First-principles data

According to hybrid DFT (HSE06), Ca3PBr3 in Pm-3m has a cell volume (7 atoms) of 203.6 Å³.

At the PET-MAD-S 1.6 (machine-learned potential) level, Ba₂ZrTiSe₆ in #25 shows a cell volume of 277.0 Å³, a number of formula units Z of 1 and a volume per atom of 27.70 Å³.

At the DFT (r2SCAN) level, YPdSi2 in R-3m shows a cell volume (hexagonal axes, Z = 3) of 217.1 Å³.

At the r2SCAN-L level, Pb₃SnSe₄ in #123 shows a cell volume (Z = 1) of 233.9 Å³.

At the RPBE level, KIn₂Ga in #216 shows a cell volume (Z = 4) of 474.2 Å³ and a volume per atom of 29.64 Å³.

According to DFT (r2SCAN), La₃BN₄ in #62 has a cell volume (Z = 4) of 500.8 Å³ and a volume per atom of 15.65 Å³.

According to r2SCAN+rVV10, C₁₄H₂₁BrO₃ in #4 has a cell volume (Z = 2) of 613.9 Å³.

According to PET-OMat-S (machine-learned potential), MnInAl in #47 has a cell volume of 110.9 Å³ and a number of atoms in the cell of 6.

At the DFT (LDA) level, LiAgGa₂Te₄ in #121 shows a cell volume (Z = 2) of 452.4 Å³.

At the DFT (r2SCAN) level, Cr₂V₂O₂(BO₄)(PO₄) in #5 shows a cell volume of 327.0 Å³ and a number of formula units Z of 2.

At the DFT (r2SCAN) level, Ca₄As₂HBr in #166 shows a cell volume (hexagonal axes) of 614.1 Å³ and a number of formula units Z of 3.

At the DFT (r2SCAN) level, La₃MgRh in #12 shows a cell volume (20 atoms) of 601.4 Å³.

At the DFT (r2SCAN) level, KLaHfTiO6 in F-43m shows a cell volume of 511.5 Å³ and a number of formula units Z of 4.

At the PET-OMat-S (machine-learned potential) level, FeCoNi₂B₄ in #25 shows a cell volume (8 atoms) of 63.47 Å³.

According to DFT-PBE, Ca₂TiGeO₆ in #146 has a cell volume (hexagonal axes) of 367.3 Å³, a number of formula units Z of 3 and a volume per atom of 12.24 Å³.

At the r2SCAN+rVV10 level, Ba₅P₂O₂ in #46 shows a cell volume of 1106 Å³ and a number of formula units Z of 4.

According to PET-OMAD-S+D3(BJ) (machine-learned potential), ordered Ba₀.₅Ca₀.₅Se₀.₅Te₀.₅ in #8 has a cell volume of 1014 Å³ and a number of atoms in the cell of 32.

According to r2SCAN+rVV10, Cs₂CrO₄ in #62 has a cell volume of 575.4 Å³, a number of atoms in the cell of 28 and a volume per atom of 20.55 Å³.

At the DFT-PBE level, Sc₂PtPd in #225 shows a cell volume (Z = 4) of 289.5 Å³ and a volume per atom of 18.09 Å³.

According to DFT (r2SCAN), MgSiO3 in Pm-3m has a cell volume (Z = 1) of 42.72 Å³ and a volume per atom of 8.544 Å³.

According to r2SCAN+rVV10, In₄GaN₅ in #33 has a cell volume of 580.8 Å³ and a number of formula units Z of 4.

At the DFT (r2SCAN) level, TiMnRh₂ in #123 shows a cell volume of 57.88 Å³ and a number of formula units Z of 1.

At the PET-OMat-S (machine-learned potential) level, HfAu₅ in #189 shows a cell volume (Z = 1) of 109.0 Å³.

At the DFT (LDA) level, chalcopyrite CdGeP₂ in #122 shows a cell volume of 348.8 Å³ and a number of formula units Z of 4.

At the PET-MAD-S 1.6+D3(BJ) (machine-learned potential) level, Cd₇S₅Se₂ in #119 shows a cell volume of 725.2 Å³ and a number of atoms in the cell of 28.

According to MACE-MPA-0 (machine-learned potential), YScBi₂O₆ in #146 has a cell volume (hexagonal axes) of 456.5 Å³, a number of formula units Z of 3 and a volume per atom of 15.22 Å³.

According to PET-OMAD-S (machine-learned potential), ScAl₂Si₂ in #164 has a cell volume (5 atoms) of 90.42 Å³.

At the r2SCAN+rVV10 level, K₃TaTe₅ in #189 shows a cell volume (Z = 2) of 596.5 Å³.

At the DFT (r2SCAN) level, Lu₈Fe₂InGa₅ in #139 shows a cell volume of 650.0 Å³, a number of formula units Z of 2 and a volume per atom of 20.31 Å³.

At the DFT-PBEsol level, YIn₂Hf₃C₅N in #1 shows a cell volume of 159.8 Å³ and a number of formula units Z of 1.

According to MACE-MPA-0 (machine-learned potential), NaZr₂BiTe₂ in #166 has a cell volume (hexagonal axes) of 508.5 Å³ and a number of formula units Z of 3.

According to hybrid DFT (HSE06), BiMg₂O₂(PO₄) in #63 has a cell volume of 494.4 Å³, a number of formula units Z of 4 and a volume per atom of 12.36 Å³.